We ran r²SCAN+rVV10 on Na₃Fe(NH₃)(CN)₅·7H₂O in P1̄ and found that its DOS effective mass m_d* of the conduction band is 7.9 m0, its 300 K effective density of conduction-band states N_C is 5.6e+20 per cm³, its energy of the next conduction band above the lowest one is 0.12 eV, its density of states effective mass of holes is 19 m0, its effective density of states at the valence band edge at 300 K is 2.1e+21 per cm³ and its splitting of the top two valence bands is 0.00 eV.
When HgO₆TeTi in P3̄1c is calculated with DFT (r2SCAN), the average QTAIM atomic volume of Hg is 18.2 Å^3, the average QTAIM atomic volume of Ti is 6.9 Å^3, the average QTAIM atomic volume of Te is 8.6 Å^3 and the average QTAIM atomic volume of O is 13.5 Å^3.
When the intermetallic IrCuBe₂(100) surface in Fm3̄m is calculated with DFT (r2SCAN), the vacuum work function is 4.55 eV.
When Nb2SnC MAX phase in P63/mmc is calculated with revPBE+D3, the bulk elastic modulus is 185 GPa. Experimentally, it has a bulk modulus of 180 GPa (MAX phase).
When intermetallic La₆IrPt₅ in C2/m is calculated with DFT (r2SCAN), the La 5d partial density of states at the Fermi level per eV per La atom is 0.54, the La 4f partial density of states at the Fermi level per eV per La atom is 0.067, the Ir 5d partial density of states at the Fermi level per eV per Ir atom is 0.097 and the Pt 5d partial density of states at the Fermi level per eV per Pt atom is 0.054.
When As₂K₃MnO₈ in C2/m is calculated with r²SCAN+U, the valence-band separation E_v1 − E_v2 within the VBM spin channel is 0.33 eV.
When CuPt-type As₂GaIn is calculated with r²SCAN+rVV10, the DOS effective mass m_d* of the conduction band is 0.028 m0, the 300 K effective density of conduction-band states N_C is 1.2e+17 per cm³, the energy of the next conduction band above the lowest one is 1.20 eV, the hole mass is 0.34 m0, the density of states effective mass of holes is 0.88 m0 and the effective density of states at the valence band edge at 300 K is 2.1e+19 per cm³.
We ran r²SCAN with HSE06 band edges on RhBi on 4H-SiC(000-1) (remark: this method failed its lab check) and found that its φ_Bn is 0.99 eV and its φ_Bp is 2.14 eV.
When ScNi5Sb in P4/mmm is calculated with hybrid DFT (HSE06), the calculated E_g^SOC is 0.00 eV.
When CaCrO(AsO4) in C2/c is calculated with r²SCAN+U, the closest As–O contact distance is 1.69 Å, the closest Cr–O contact distance is 1.89 Å and the closest Ca–O contact distance is 2.18 Å.
We ran DFT (r2SCAN) on fluorite-type H₂Nb in Fm3̄m and found that its high-frequency edge of the phonon DOS is 1401 cm^-1, its phonon band centre is 876 cm^-1, its θ_D (from mean phonon frequency) is 1681 K, its largest phonon band gap is 840 cm^-1, its ZPE is 163.0 meV atom⁻¹ and its specific heat at constant volume at 298 K is 0.300 J/(g K).
We ran DFT (r2SCAN) on magnesium platinum germanide (Mg₂Pt₂Ge) in C2/c and found that its second-order elastic constant C46 is 9.5 GPa.
When indium vanadium oxide (InV₇O₁₈) in R32 (temperature: 300) is calculated with Boltzmann equation in PET-OMat, on a structure that the potential relaxed and DFT didn't, the mean frequency-normalised phonon linewidth at 300 K from MLIP-based Boltzmann transport is 5.99 %, the MLIP-BTE fraction of phonon thermal conductivity arising from intermode tunneling at 300 K is 29.88 %, the four-phonon scattering fraction for heat-carrying phonons at 300 K (BTE, MLIP) is 36.4 % and the phonon MFP at 50% of cumulative κ_L at 300 K from the Boltzmann transport equation with an MLIP is 6.3 nm.
When intermetallic Ta₂Ni₂Ir in P4/mbm is calculated with DFT (r2SCAN), the λ_dip (reflectance) is 520 nm and the reflectance at the dip minimum is 49 %.
When potassium chromium sulfide (KCr₃S₃) in P6₃/m is calculated with DFT (r2SCAN), the m*_h,∥c is 2.7 m0.
We ran DFT (r2SCAN) on scandium cobalt boride (ScCo₂B₆) in Immm and found that its density of states at the Fermi energy is 0.30 per eV per atom.